Bi<sub>3</sub>AsSe<sub>3</sub> (P2<sub>1</sub>/m, #11) | HSEsol | formation enthalpy: -0.24 eV/atom
Li<sub>5</sub>Si<sub>2</sub>As<sub>4</sub> (C2/m, #12) | r2SCAN | d<sub>NN</sub>(Si–As): 2.34 Å | d<sub>NN</sub>(Li–As): 2.54 Å
Sb<sub>2</sub>O<sub>2</sub>S (P2<sub>1</sub>/m, #11) | r²SCAN+rVV10 | electron effective mass m<sub>e</sub>* along the b direction: 0.36 m₀ | effective mass of electrons at an angle of 8° to the crystallographic a axis: 2.1 m₀ | effective mass of electrons at an angle of 8° to the normal of the ab plane: 6.6 m₀
BaAg<sub>2</sub>SbSe<sub>4</sub> (I222, #23) | HSE06 | calculated lowest direct bandgap: 0.20 eV
LaMgRh<sub>2</sub>Si<sub>2</sub> (P-3m1, #164) | r2SCAN | unscreened Drude plasma frequency ħω_p: 4.64 eV | minimum Drude plasma frequency over polarization directions: 3.76 eV | lowest volume plasmon energy E<sub>p</sub>: 15.64 eV | absorptance averaged over the solar spectrum in the opaque limit: 48 % | VLT (10 nm film): 31 % | width of the energy range where the principal components of Re ε differ in sign: 0.00 eV
AlAs<sub>3</sub>O<sub>9</sub> (Cc, #9) | r2SCAN | C11: 114 GPa | C12: 51.0 GPa | C13: 23.3 GPa | C22: 135 GPa | C23: 40.6 GPa | C33: 91.9 GPa
Rb<sub>3</sub>AcU<sub>2</sub>Te<sub>6</sub> (C2/m, #12) | r²SCAN+rVV10 | number of electrons in occupied 4p states per Rb atom: 6.0 | mean energy of the filled rubidium 4p states measured from the valence band edge: -12.15 eV | number of electrons in occupied 6d states per Ac atom: 1.9 | number of electrons in occupied 5f states per Ac atom: 0.4 | mean energy of the filled actinium 5f states measured from the valence band edge: -3.26 eV | number of electrons in occupied 6d states per U atom: 1.9
LaIrAl<sub>2</sub> (Cmcm, #63) | r2SCAN | number of electrons in occupied 5d states per La atom: 2.1 | lanthanum 5d band centre (filled states only, Fermi level at zero): -2.54 eV | number of electrons in occupied 4f states per La atom: 0.2 | lanthanum 4f band centre (filled states only, Fermi level at zero): -1.81 eV | number of electrons in occupied 5d states per Ir atom: 8.2 | iridium 5d band centre (filled states only, Fermi level at zero): -3.05 eV
ZrTi<sub>2</sub>NiPd<sub>3</sub>As<sub>4</sub> (Pm, #6) | r2SCAN | ρλ product along the least favorable axis: 260 ×10⁻¹⁶ Ω m²
RbMg<sub>4</sub>Sb<sub>3</sub> (P4/mmm, #123) | PBE0 | incompressibility: 23 GPa
MgZn2-type CaCd<sub>2</sub> | r2SCAN | imaginary part of the interband dielectric function at 0.5 eV: 70 | imaginary part of the interband dielectric function at 0.75 eV: 43 | imaginary part of the interband dielectric function at 1 eV: 45 | imaginary part of the interband dielectric function at 1.25 eV: 36 | imaginary part of the interband dielectric function at 1.5 eV: 23 | imaginary part of the interband dielectric function at 2 eV: 15
LuCo<sub>2</sub>CmO<sub>6</sub> (Pmc2<sub>1</sub>, #26) | r²SCAN+U | magnitude of the Cm spin magnetic moment with spin-orbit coupling: 6.14 μB